DFT results

| Crystal | Symmetry | Method | Remark | Result |
|---|---|---|---|---|
| hexagonal U$_{2}$Os$_{3}$Si (uranium osmium silicide) | P6$_{3}$/mmc | r²SCAN | the magnetic order is undecided | magnetic moment 2.65 μB/formula unit |
| tetragonal intermetallic MgMnBi$_{2}$ | P4/nmm | GGA-PBEsol | - | net moment 0.00 μB/formula unit |
| Ni2IrGe | P4/mmm | r²SCAN | - | net moment 0.87 μB/formula unit |
| La3Co2Sn7 | Cmmm | GGA-PBEsol | - | total spin moment per formula unit 0.00 μB |
| orthorhombic V$_{3}$BaNS$_{4}$ | Pmmn | HSE | - | magnetic moment per formula unit 0.00 μB |
| B2 RhFe | - | DFT-LDA | - | net magnetic moment per formula unit 4.19 μB |
| orthorhombic intermetallic Fe$_{3}$Ni$_{4}$ | Immm | r²SCAN | - | total spin moment 11.45 μB per formula unit |
| Sc4AlN3 | P63/mmc | r²SCAN | - | net magnetic moment 0.00 μB per formula unit |
| orthorhombic LiBF$_{4}$ | Pna2$_{1}$ | r²SCAN | - | net magnetic moment per formula unit 0.00 μB |
| rhombohedral MgHfN$_{2}$ (magnesium hafnium nitride) | R-3m | r2SCAN+rVV10 | - | net magnetic moment 0.00 μB per formula unit |
| FrReCl6 | C2/c | r2SCAN+rVV10 | - | total magnetic moment 2.0 μB per formula unit |
| tetragonal Nb$_{5}$Cu$_{4}$Si$_{4}$ (niobium copper silicide) | I4/m | DFT-LDA | - | net magnetic moment per formula unit 0.00 μB |
| CdRh2O4 | Fd-3m | r²SCAN | - | total spin moment 0.00 μB per formula unit |
| rock-salt BiU | - | r²SCAN | another spin order may be lower | magnetic moment 2.97 μB per formula unit |
| tetragonal WFe$_{2}$MgSr$_{6}$O$_{14}$ | P4 | r2SCAN+U | the magnetic order is undecided | net magnetic moment per formula unit 8.00 μB |
| orthorhombic Fe$_{2}$Ge$_{3}$ (iron germanide) | Pcca | r²SCAN | - | total magnetic moment per formula unit 0.00 μB |
| tetragonal intermetallic Fe$_{4}$CoPt$_{5}$ | P4/mmm | r²SCAN | another spin order may be lower | magnetic moment 16.23 μB/formula unit |
| cubic Ti$_{7}$Ni$_{16}$SbO$_{32}$ | P-43m | HSE | the magnetic order is undecided | total magnetic moment 31.00 μB/formula unit |
| bixbyite Ti$_{2}$O$_{3}$ | Ia-3 | r2SCAN+U | - | magnetic moment per formula unit 2.0 μB |
| ZrTa6B4C5 | R-3m | r²SCAN | - | total spin moment 0.00 μB/formula unit |
| orthorhombic intermetallic LaPdNi$_{4}$ | Cmmm | optB88-vdW | - | magnetic moment 1.09 μB/formula unit |
| tetragonal Mn$_{5}$FeCr$_{6}$N$_{12}$ (manganese iron chromium nitride) | P4mm | r²SCAN | - | magnetic moment per formula unit 0.00 μB |
| CrFePd6 | I4mm | GGA-PBEsol | another spin order may be lower | total magnetic moment per formula unit 6.55 μB |
| monoclinic TaV$_{2}$W$_{2}$Si$_{10}$ (tantalum vanadium tungsten silicide) | C2 | r²SCAN | - | net magnetic moment 0.00 μB/formula unit |
| CaAgO2 | C2/m | r²SCAN | - | total magnetic moment 0.00 μB per formula unit |
| rhombohedral Pd$_{4}$As$_{3}$Se$_{5}$ | R3 | r2SCAN+rVV10 | - | net moment 0.00 μB per formula unit |
| hexagonal intermetallic CaCuBi | P6$_{3}$mc | r²SCAN | - | net moment 0.00 μB per formula unit |
| weberite-type InNiAg$_{2}$F$_{7}$ | - | r²SCAN | - | magnetic moment 0.00 μB per formula unit |
| orthorhombic ThBi$_{2}$Te (thorium bismuth telluride) | Cmcm | vdW-DF-cx | - | total spin moment per formula unit 0.00 μB |
| tetragonal ScAlAs$_{2}$ (scandium aluminum arsenide) | I-42d | HSE06+D3 | - | total magnetic moment 0.00 μB/formula unit |
| monoclinic InNaGeSe$_{4}$ | P2$_{1}$/c | r2SCAN+rVV10 | - | total magnetic moment per formula unit 0.00 μB |
| CsFeGeO4 | C2 | r2SCAN+U | - | magnetic moment 0.00 μB per formula unit |